Computed values

At the BLYP level, Ag3In (No. 139) shows a conventional cell volume (8 atoms) of 165.7 Å³ and a volume per atom of 20.71 Å³.
At the DFT (PBEsol) level, Ta3Nb5Au2 (No. 38) shows a conventional cell volume of 347.4 Å³ and a number of formula units Z of 2.
According to DFT (r2SCAN), Nb2CoPd9 (No. 139) has a conventional cell volume of 359.0 Å³ and a number of formula units Z of 2.
According to DFT (LDA), rhombohedral WS2 has a conventional cell volume (hexagonal axes, 9 atoms) of 152.0 Å³.
According to r²SCAN+rVV10, VS2 (P-3m1) has a conventional cell volume (Z = 1) of 51.31 Å³ and a volume per atom of 17.10 Å³.
According to DFT (PBEsol), YCu4Ag (No. 216) has a conventional cell volume of 348.0 Å³ and a number of formula units Z of 4.
At the hybrid DFT (HSE06) level, Ag2CdGeSSe3 (No. 8) shows a conventional cell volume (Z = 2) of 411.9 Å³.
At the DFT (r2SCAN) level, Y5RuCu4 (No. 123) shows a conventional cell volume (Z = 1) of 205.3 Å³ and a volume per atom of 20.53 Å³.
According to DFT (r2SCAN), Mg6Pd2Zn (No. 164) has a conventional cell volume of 159.9 Å³ and a number of formula units Z of 1.
According to SevenNet-0 (machine-learned potential), CdZnSnO4 (Imma) has a conventional cell volume (28 atoms) of 375.1 Å³.
According to revPBE, Ca3SiS (No. 156) has a conventional cell volume (Z = 1) of 154.7 Å³ and a volume per atom of 30.93 Å³.
At the DFT (LDA) level, Sn2C3Si3 (No. 35) shows a conventional cell volume of 242.4 Å³ and a number of atoms in the cell of 16.
At the DFT (r2SCAN) level, Ag3Ge (Pmmn) shows a conventional cell volume (8 atoms) of 138.9 Å³.
According to PBE+D3(BJ), Sb2Se (P4/nmm) has a conventional cell volume (6 atoms) of 152.2 Å³.
At the MACE-MPA-0 (machine-learned potential) level, HfTiAg (No. 107) shows a conventional cell volume of 113.7 Å³ and a number of atoms in the cell of 6.
At the hybrid DFT (HSE06) level, Lu2Se3 (R-3c) shows a conventional cell volume (hexagonal axes, 30 atoms) of 821.1 Å³.